Simulation summary

| crystal | symmetry | theory | result |
|---|---|---|---|
| rhombohedral PbZr(BO₃)₂ | #167 | r²SCAN | electric field gradient V_zz at Pb -7.72 ×10²¹ V/m²; η_Q(Pb) 0.00; electric field gradient V_zz at Zr -1.67 ×10²¹ V/m²; η_Q(Zr) 0.00; Zr quadrupolar coupling constant C_Q (absolute value) 7.10 MHz; frequency of the uppermost Zr NQR line 2.13 MHz |
| LaMgPH2 | P4mm | r²SCAN | electric field gradient V_zz at La 22.5 ×10²¹ V/m²; η_Q(La) 0.00; La quadrupolar coupling constant C_Q (absolute value) 112 MHz; frequency of the uppermost La NQR line 24.0 MHz; electric field gradient V_zz at Mg -1.22 ×10²¹ V/m²; η_Q(Mg) 0.00 |